PBE gives In₃O₄ in No. 227 a unit-cell volume of 827.0 Å³, a number of formula units Z of 8 and a volume per atom of 14.77 Å³. r2SCAN gives TiPt₅Si in No. 123 a unit-cell volume (7 atoms) of 106.5 Å³ and a volume per atom of 15.21 Å³.